First-principles data

When YRu2P2 (space group I4/mmm, No. 139) is calculated with r2SCAN, the a-axis resistivity at 300 K is 31 μΩ-cm and the ρ (I ∥ c) at 300 K is 13 μΩ-cm.